Computed values

1. Ga₅NAs₄ (#119): AM05 volume per atom 20.0 Å³/atom
2. HfPt2Ga (P63/mmc), +1.5% biaxial strain in the (11-20) plane: r2SCAN lowest q = 0 optical phonon frequency ν_opt (minus sign if imaginary) 59.33 cm^-1
3. Ba₅Al₅Bi (#187): r2SCAN formation enthalpy -0.52 eV/atom
4. CuScSnS₃ (#62): r2SCAN volume per atom 19.7 Å³/atom